First-principles data

Compound  Symmetry  Method  Result
ScTaO4 (scandium tantalate)  P2_1/c  r²SCAN  volume of the unit cell 142.4 Å³; number of formula units Z 2
H6OSiF2  P1  r2SCAN+D3  volume of the unit cell 99.50 Å³; number of formula units Z 1; volume per atom 9.950 Å³
GeO2  R32  MACE-MPA-0 (machine-learned potential)  volume of the unit cell (hexagonal axes, 27 atoms) 529.3 Å³
PbAg2GeS3Se  P21  PBEsol  volume of the unit cell 361.7 Å³; number of formula units Z 2
tetragonal BaC2  I4/mmm  HSE06  volume of the unit cell 138.2 Å³; number of atoms in the cell 6; volume per atom 23.03 Å³
CSnO4  C2  PBEsol  volume of the unit cell 258.0 Å³; number of atoms in the cell 24; volume per atom 10.75 Å³
RuCa2SbO7  Imma  HSE06  volume of the unit cell 542.5 Å³; number of atoms in the cell 44
RhSiAs  Pmn2_1  r2SCAN+rVV10  volume of the unit cell 95.76 Å³; number of formula units Z 2